Calculations on CaAl3(NO2)F12 (C2/m) with HSE06 yield a computed bandgap of 5.6 eV.
Calculations on DyPdSn (Pnma) with r2SCAN yield a dysprosium 5d density of states at the Fermi energy per eV per dysprosium atom of 0.56, a palladium 4d density of states at the Fermi energy per eV per palladium atom of 0.21, a tin 5s density of states at the Fermi energy per eV per tin atom of 0.022 and a tin 5p density of states at the Fermi energy per eV per tin atom of 0.43.
Calculations on Ti4Cr2Al3C3 (C2/c) with r2SCAN yield a Fermi-level density of states of 0.39 per eV per atom.
Calculations on MnVSbO6 (Pbcn) with r2SCAN+U yield a hole effective mass along a of 1.4 m_e and a mh* along c of 2.0 m_e.
With r2SCAN with HSE06 band edges, we obtain for Si incorporated on the B sublattice in Ca3SbBO3 (P63/mmc) (in the growth environment that most promotes this defect) a formation energy at the VBM for charge state +1 of 0.86 eV, a formation energy at the VBM for charge state 0 of 1.63 eV and a formation energy at the VBM for charge state -1 of 3.15 eV.
With AM05, we obtain for a neutral Ag-on-Ge antisite defect in Ag2PbGeS4 (Ama2) (32 atoms per supercell, pure elements as reference) (remark: doubtful: it includes the strain energy of another functional's geometry) a formation enthalpy of 3.1 eV.
Calculations on Ba5LaO6 (C2/m) with r2SCAN yield a first-neighbor distance r(La–O) of 2.50 Å and a first-neighbor distance r(Ba–O) of 2.71 Å.
With LDA, we obtain for ScCoSi (Pnma) a formation energy per atom of -1.0 eV atom⁻¹.
Calculations on LiNpNSe (R-3m) with HSE06 yield a computed minimum direct energy gap of 1.88 eV.
Calculations on SrAg3Mn4O12 (Im-3) with HSE06 yield a computed bandgap of 0.0 eV.
Calculations on TaCo3 (R-3m) with PBEsol+DMFT yield a maximum dynamically screened moment of a d shell in the paramagnetic state of 0.250 Bohr magnetons, a largest instantaneous d-shell magnetic moment of 1.447 Bohr magnetons and a quasiparticle mass enhancement of 1.500.
Calculations on Dy2VO5 (P21/c) with r2SCAN+U shifted to the HSE06 gap yield a n (λ = 589 nm, E at 29° to c) of 1.93, a n(589 nm) at 34° from the a axis of 2.03 and a refractive index nb at 589 nm of 2.07.